Simulation summary

| Formula | Space group | Theory | Result |
|---|---|---|---|
| anatase (titania) | - | DFT (r2SCAN) | conventional cell volume 136.8 Å³; number of atoms in the cell 12 |
| Cs$_2$LiLuCl$_6$ | No. 166 | DFT (LDA) | unit cell volume (hexagonal axes, 60 atoms) 1555 Å³ |